Computed values

crystal	space group	method	specific heat c$_v$ at 298 K [kJ/(kg K)]
orthorhombic Sr$_3$CaSe$_4$	Cmmm	r²SCAN+rVV10	0.312
monoclinic CaCr$_2$Se$_4$	P2/m	DFT (r2SCAN)	0.356
tetragonal Na$_2$BaTiO$_4$	I$\bar{4}$2m	DFT (r2SCAN)	0.549
hexagonal K$_3$SmGa$_3$B$_{12}$S$_{12}$I	P6$_3$22	DFT (r2SCAN)	0.510
triclinic PrB$_2$O$_4$Cl	P$\bar{1}$	DFT (r2SCAN)	0.486
triclinic Ga$_3$AlO$_6$	P$\bar{1}$	DFT (r2SCAN)	0.530
rhombohedral NaSr$_3$Be$_3$(BO$_3$)$_3$F$_4$	R3m	DFT (r2SCAN)	0.670
rhombohedral AlCrF$_6$	R$\bar{3}$	r²SCAN+U	0.790